DFT results

Compound & Space group & System & Method & Result \\
\hline
As2CaGa2 & P63/mmc, No. 194 & (10-11) surface plane, terminated by a half-occupied layer of CaGa2 over Ga, from the bulk band edges & HSE06 & surface electron affinity 2.87 eV \\
GeO3Sn & P21/c, No. 14 & electron carriers & HSE06+SOC & thermoelectric power at 600 K and a carrier density of 1e+18 cm⁻³ -519 μV/K; thermoelectric power at 600 K and a carrier density of 1e+19 cm⁻³ -323 μV/K; thermoelectric power at 600 K and a carrier density of 1e+20 cm⁻³ -144 μV/K; thermoelectric power at 600 K and a carrier density of 1e+21 cm⁻³ -47 μV/K \\